| Crystal | Space group | System | Method | Result |
|---|---|---|---|---|
| Mn6SiB2 | Immm | - | r²SCAN | N(EF) 0.44 per eV per atom |
| MoW19Si4 | P4mm | - | r²SCAN | density 16.77 g cm⁻³; energy relative to the most stable decomposition products 10 meV/atom; atomization energy per atom 7.41 eV atom⁻¹; electronic density of states at the Fermi level N(EF) 0.32 per eV per atom |
| monoclinic Bi2Se3O10 (100)/tetragonal BaWO4 (112) interface | - | - | r2SCAN+rVV10 | work per unit area to separate the interface into two free surfaces 0.59 J/m^2; minimum interfacial distance 2.46 Å; interface dipole Δ 1.25 eV |
| hexagonal BeO (10-10)/rhombohedral KLuS2 (10-14) stack | - | - | r2SCAN+rVV10 with HSE06 band edges | band offset VBM(film) − VBM(substrate) -2.29 eV; band offset CBM(film) − CBM(substrate) 4.02 eV |
| AgHfY2 | P4/mmm | - | r²SCAN | yttrium 4d occupation number per atom 2.2; occupied Y 4d band centre relative to EF -1.34 eV; hafnium 5d occupation number per atom 3.0; occupied Hf 5d band centre relative to EF -0.91 eV; silver 4d occupation number per atom 9.8; occupied Ag 4d band centre relative to EF -5.14 eV |
| Ga4HgSb4Te | R3m | - | r2SCAN+rVV10 shifted to the HSE06 gap | calculated absorption onset energy minus bandgap 0.13 eV; direct absorption onset at α = 10 μm⁻¹ 1.83 eV; α_dir(589 nm) 28 per μm; maximum theoretical PV efficiency for a 0.5-micrometer-thick absorber (direct absorption only) 16.3 % |
| Ni2Sr3O5 | Immm | - | r2SCAN+U+rVV10 | magnetic moment per atom 0.0 μB per atom |
| In2BaO4 | Pnma | valence-band holes | r2SCAN + SOC | peak thermoelectric power factor per relaxation time at 300 K 17 ×10¹⁰ W/(m K² s); peak thermoelectric power factor per relaxation time at 600 K 19 ×10¹⁰ W/(m K² s); peak thermoelectric power factor per relaxation time at 900 K 18 ×10¹⁰ W/(m K² s) |